DFT results

crystal & space group & functional & energy above hull [meV/atom] & cohesive energy [eV/atom] & states at Fermi level [per eV per atom] & unenhanced Sommerfeld coefficient [mJ/(mol K²)] & density [g/cm³] \\
\hline
CaMnFeAs2 & I-4m2 & r2SCAN & 77 & 3.82 & 0.14 & 1.60 & 5.14 \\